Calculated properties

We ran r2SCAN meta-GGA on SnCu2O2 (space group P2_1/c, no. 14) and found that its net magnetization is 0.00 Bohr magnetons per atom.

When CuAu7 (space group C2/m) is calculated with r2SCAN meta-GGA, the net magnetization is 0.00 Bohr magnetons per atom.

We ran r2SCAN meta-GGA on K2CaMgP2 (space group Ibam) and found that its net magnetization is 0.00 Bohr magnetons per atom.

We ran HSE06 hybrid DFT on AlCuCs2P2 (space group P4_2/m, no. 84) and found that its net magnetization is 0.00 Bohr magnetons per atom.